- orthorhombic Rb2ZnSi2O6 in C2221: DFT-r2SCAN elastic tensor component C11 63.1 GPa, elastic tensor component C12 37.3 GPa, elastic tensor component C13 41.3 GPa, elastic tensor component C22 113 GPa, elastic tensor component C23 36.5 GPa, elastic tensor component C33 156 GPa
- monoclinic FeCuSb4 in P2/m: DFT-r2SCAN elastic tensor component C46 1.1 GPa
- tetragonal Cu12Ga3Ge in P4/mmm: DFT-r2SCAN elastic tensor component C11 181 GPa, elastic tensor component C12 129 GPa, elastic tensor component C13 132 GPa, elastic tensor component C33 178 GPa, elastic tensor component C44 77.4 GPa, elastic tensor component C66 77.7 GPa
- orthorhombic Ni5Ga2Al in Cmmm: DFT-r2SCAN elastic tensor component C44 98.7 GPa, elastic tensor component C55 106 GPa, elastic tensor component C66 126 GPa
- orthorhombic NbVB2 in Amm2: DFT-r2SCAN elastic tensor component C11 591 GPa, elastic tensor component C12 149 GPa, elastic tensor component C13 111 GPa, elastic tensor component C22 497 GPa, elastic tensor component C23 153 GPa, elastic tensor component C33 562 GPa
- Zr2Zn3Al3 in Pmmm: DFT-r2SCAN elastic tensor component C11 212 GPa, elastic tensor component C12 62.4 GPa, elastic tensor component C13 60.5 GPa, elastic tensor component C22 208 GPa, elastic tensor component C23 59.6 GPa, elastic tensor component C33 212 GPa
- orthorhombic Pd6Al5 in Immm: DFT-r2SCAN elastic tensor component C11 251 GPa, elastic tensor component C12 127 GPa, elastic tensor component C13 83.5 GPa, elastic tensor component C22 193 GPa, elastic tensor component C23 130 GPa, elastic tensor component C33 244 GPa
- monoclinic Ca3Al2(SO4)(OH)2F8·2H2O in C2/c: DFT-r2SCAN elastic tensor component C44 39.0 GPa, elastic tensor component C55 35.3 GPa, elastic tensor component C66 19.2 GPa, elastic tensor component C15 -13.9 GPa, elastic tensor component C25 -0.8 GPa, elastic tensor component C35 -9.2 GPa
- monoclinic Pd4Pt3In in C2/m: DFT-r2SCAN elastic tensor component C46 6.4 GPa
- tetragonal PdCuAgAu in P4mm: DFT-r2SCAN elastic tensor component C11 189 GPa, elastic tensor component C12 111 GPa, elastic tensor component C13 139 GPa, elastic tensor component C33 160 GPa, elastic tensor component C44 66.1 GPa, elastic tensor component C66 46.5 GPa
- rhombohedral Zr2RhZn16 in R3m: DFT-r2SCAN elastic tensor component C11 202 GPa, elastic tensor component C12 80.0 GPa, elastic tensor component C13 69.7 GPa, elastic tensor component C33 199 GPa, elastic tensor component C44 59.1 GPa, elastic tensor component C14 -4.9 GPa
- monoclinic Pd4Pt2In in C2/m: DFT-r2SCAN elastic tensor component C44 75.3 GPa, elastic tensor component C55 45.5 GPa, elastic tensor component C66 91.9 GPa, elastic tensor component C15 -24.2 GPa, elastic tensor component C25 7.9 GPa, elastic tensor component C35 19.3 GPa
- hexagonal Ca7H12Cl2 in P-6: DFT-r2SCAN elastic tensor component C11 96.3 GPa, elastic tensor component C12 25.3 GPa, elastic tensor component C13 24.0 GPa, elastic tensor component C33 104 GPa, elastic tensor component C44 38.2 GPa
- LiAsF6 in R-3: DFT-r2SCAN elastic tensor component C11 42.1 GPa, elastic tensor component C12 -1.3 GPa, elastic tensor component C13 17.1 GPa, elastic tensor component C33 68.4 GPa, elastic tensor component C44 26.4 GPa, elastic tensor component C14 -6.5 GPa
- rhombohedral La2C in R-3m: r²SCAN+rVV10 elastic tensor component C11 90.0 GPa, elastic tensor component C12 32.5 GPa, elastic tensor component C13 12.9 GPa, elastic tensor component C33 60.6 GPa, elastic tensor component C44 -0.1 GPa, elastic tensor component C14 -1.0 GPa
- tetragonal V5Cr4Fe in P4/mmm: DFT-r2SCAN elastic tensor component C11 281 GPa, elastic tensor component C12 54.8 GPa, elastic tensor component C13 62.8 GPa, elastic tensor component C33 288 GPa, elastic tensor component C44 50.5 GPa, elastic tensor component C66 62.6 GPa